First-principles data

α-Fe₂O₃, Fe 2p core electrons, reference: LaFePO, in space group 129
functional: DFT (r2SCAN)
binding energy below the valence band edge: 708.96 eV
core-level binding energy shift: 2.16 eV
core-level shift excluding final-state screening: 1.20 eV
core-hole screening contribution to the binding energy shift: 0.96 eV

triclinic ordered Ga₀.₅Al₁.₅O₃ (P1̄), Ga 2p3/2 core electrons
functional: hybrid DFT (HSE06)
binding energy below the valence band edge: 1112.25 eV

alpha'-Sr₂SiO₄ (Pnma), O 1s core electrons, reference: IrO2, in space group 136
functional: DFT (r2SCAN)
binding energy below the valence band edge: 528.38 eV
core-level binding energy shift: -1.62 eV
core-level shift excluding final-state screening: -3.99 eV
core-hole screening contribution to the binding energy shift: 2.37 eV

ThNiSn (F-43m), Ni 2p core level, reference: NiAl, in space group 221
functional: DFT (r2SCAN)
binding energy below the valence band edge: 852.39 eV
core-level binding energy shift: -0.41 eV
core-level shift excluding final-state screening: -0.51 eV
core-hole screening contribution to the binding energy shift: 0.11 eV

B1 CaO, Ca 2p core electrons, reference: calcium, in space group 225
functional: DFT (r2SCAN)
binding energy below the valence band edge: 343.58 eV
core-level binding energy shift: -2.62 eV
core-level shift excluding final-state screening: -5.15 eV
core-hole screening contribution to the binding energy shift: 2.53 eV

cubic CaTiF₆ (Fm3̄m), Ca 2p3/2 core electrons
functional: hybrid DFT (HSE06)
binding energy below the valence band edge: 341.63 eV

hexagonal GeSb4Te7 (P-3m1), Te 3d core level, reference: NiTe2, in space group 164
functional: DFT (r2SCAN)
binding energy below the valence band edge: 572.61 eV
core-level binding energy shift: -0.01 eV
core-level shift excluding final-state screening: -0.27 eV
core-hole screening contribution to the binding energy shift: 0.26 eV

monoclinic InAl₂Sb₃ (Cc), Sb 3d core electrons, reference: antimony, in space group 166
functional: DFT (r2SCAN)
binding energy below the valence band edge: 527.40 eV
core-level binding energy shift: -0.80 eV
core-level shift excluding final-state screening: -1.28 eV
core-hole screening contribution to the binding energy shift: 0.48 eV